Computed values

LaNi$_2$Sb$_2$ (space group I4/mmm), element: Ni; r²SCAN, with a core hole; mean Ni 2p3/2 core-level binding energy from core-hole calculations: 852.35 eV; site-to-site spread in Ni 2p3/2 binding energy (max − min): 0.00 eV